NaCa3(CO3)4 [R32] / HSE06 / calculated gap of one spin: 6.99 eV
Cs2GeCl5F [I4mm] / r²SCAN + spin-orbit coupling / valence spin splitting: 0.00 meV / conduction spin splitting: 0.00 meV
Hg4STe3 [P-43m], -1.5% equibiaxial strain in (001) / r2SCAN / calculated band gap: 0.0 eV
MnMoP2 [P63/mmc] / PBEsol (remark: doubtful) / spin polarisation near the Fermi level: -16.28 %
La2RuPt3Al4 [P-4m2] / r2SCAN / plasma frequency: 3.64 eV / rms Fermi velocity: 4.03 ×10⁵ m/s / resistivity times mean free path: 16.4 ×10⁻¹⁶ Ω m² / lowest plasma frequency: 2.96 eV / highest plasma frequency: 3.93 eV / resistivity times mean free path along best axis: 13.8 ×10⁻¹⁶ Ω m²
YAgF4 [I41md] / r2SCAN / energy above hull: 135 meV/atom / cohesive energy: 5.00 eV/atom / density: 4.43 g/cm³
C18H15IO [P21] / r²SCAN+rVV10 / volume: 10 Å³ per atom
HfZrN2O [I4mm] / vdW-DF-cx / calculated band gap: 1.7 eV